Simulation summary

SOBr2 (space group P21/m) by MACE-MPA-0+D3(BJ) (machine-learned potential) -> unit cell volume (8 atoms) 233.9 Å³